Calculated properties

Al2 N5 Sc2 Y1 (C2/m), +0.5% biaxial strain in the (001) plane
functional: DFT-r2SCAN
longest distance from Sc to its first shell of neighbours: 2.336 Å
strain normal to the (001) plane: -0.194 %